| crystal | symmetry | functional | result |
|---|---|---|---|
| HgCd3STeSe2 | Cm | DFT-PBEsol | unit cell volume (16 atoms) 460.6 Å³ |
| TiGeO4 | Cmmm | SevenNet-0 (machine-learned potential) | unit cell volume (12 atoms) 123.0 Å³ |
| Ti3S3Se2Te | P3m1 | rVV10 | unit cell volume (9 atoms) 197.8 Å³ |
| NiRu3Ge4 | Pm | DFT-PBEsol | unit cell volume 113.5 Å³; number of formula units Z 1 |